{"compound": "FeRhCu", "space_group": "P4/nmm", "method": "r²SCAN", "remark": "metallic, and in good metals electrons carry most of the heat", "Pugh's ratio B/G": 2.58, "longitudinal sound velocity [km s⁻¹]": 5.47, "shear wave velocity [km s⁻¹]": 2.76, "vm [km s⁻¹]": 3.10, "Debye temp. [K]": 396, "κ_min [W m-1 K-1]": 1.1}
{"compound": "Fm-3m CaS(100) on I-42d ZnGeAs2(100)", "method": "r2SCAN+rVV10 with HSE06 band edges", "valence band offset Ev(film) − Ev(substrate) [eV]": -1.89, "conduction band offset Ec(film) − Ec(substrate) [eV]": 0.480}
{"compound": "monoclinic AgNi(SO4)2", "space_group": "C2/m, monoclinic", "method": "r2SCAN+U", "remark": "has imaginary modes; may be too low, without LO-TO splitting", "highest phonon frequency ω_max [cm⁻¹]": 1218}
{"compound": "SrCdZnO3", "space_group": "P21/m", "method": "r²SCAN", "volume [A^3/atom]": 13.4}
{"compound": "monoclinic arsenic(III) telluride", "method": "BLYP", "remark": "it relaxed far from the starting structure; from a calculation that gave no moduli", "stiffness matrix element C11 [GPa]": 0.0, "stiffness matrix element C12 [GPa]": 0.0, "stiffness matrix element C13 [GPa]": 0.1, "stiffness matrix element C33 [GPa]": 6.8, "stiffness matrix element C44 [GPa]": 6.0, "stiffness matrix element C66 [GPa]": 0.0}
{"compound": "monoclinic HgNb2O6", "space_group": "C2/m, monoclinic", "method": "r²SCAN", "EFG Vzz (Nb) [×10²¹ V/m²]": -4.20, "asymmetry parameter η of the Nb EFG tensor": 0.52, "modulus of the niobium nuclear quadrupole coupling e²Qq/h [MHz]": 32.5, "highest Nb NQR frequency [MHz]": 5.29}
{"compound": "hexagonal Tl2AgAuTe2", "space_group": "P-6m2, hexagonal", "method": "HSE06", "calculated band gap Eg [eV]": 0.00}
{"compound": "monoclinic Th2OsAg", "space_group": "P21/m, monoclinic", "method": "r²SCAN", "DOS at EF with SOC [per eV per atom]": 0.64}